DFT results

Compound	Symmetry	Theory	Remark	Net moment [μB/formula unit]
iron monoselenide	P6₃/mmc, No. 194	OFR2	other calculations of this phase find no net moment	2.35
CeRuAsN	P4/nmm, No. 129	r2SCAN	-	0.00
Ni₄Cu₄GaAl₇	P4̄3m, No. 215	r2SCAN	-	0.00
As2I4	P-1	r2SCAN+rVV10	-	0.00
L12 VPd₃	-	PBEsol	other calculations of this phase find no net moment	1.20
CdMn₂SSe₂	Imm2, No. 44	PBEsol	not the ground state	10.00
Cs3CuO2	P42/mnm	r2SCAN	-	0.00
K₂NiRhF₆	I4/mmm, No. 139	r2SCAN+U	-	1.0